First-principles data

Ga1 Mg2 Mn1 N4 (Pmn2₁) by DFT-r2SCAN → average spin moment per Mn atom including induced moments 2 μB